Calculated properties

1. CoAlCl₆ (C2): HSE06 theoretical layer band gap 3.66 eV
2. MnI2 (P-3m1): HSE06 theoretical layer band gap 3.28 eV
3. GeTeSe (P1): HSE06 theoretical layer band gap 0.98 eV
4. Mn(SCN)2 (C2/m): HSE06 theoretical layer band gap 3.75 eV
5. TeSeO₄ (Pmmn): HSE06 theoretical layer band gap 4.98 eV
6. GdHBrCl (P3̄m1): HSE06 theoretical layer band gap 5.24 eV
7. Sb₄(P₂Se₆)₃ (P2₁/c): HSE06 theoretical layer band gap 2.33 eV
8. TiCl₂ (P3̄m1): HSE06 theoretical layer band gap 2.68 eV